Calculated properties

According to r2SCAN, cubic Ca11Ga7 (space group Fm-3m, No. 225) (remark: metallic, and in good metals electrons carry most of the heat) has a Pugh's ratio B/G of 1.53, a speed of longitudinal sound waves of 4.73 km/s, a transverse wave speed cT of 2.80 km/s, an average acoustic velocity of 3.10 km/s, a characteristic Debye temperature Θ of 302 K and a lower limit of lattice thermal conductivity of 0.61 W/m·K.

According to MACE-MPA-0 (machine-learned potential), a nickel substitutional on cobalt in orthorhombic Ru3CoRh2Al6 (space group Cmmm, No. 65) (1 in every 4 substituted) has a substitution energy of -0.29 eV.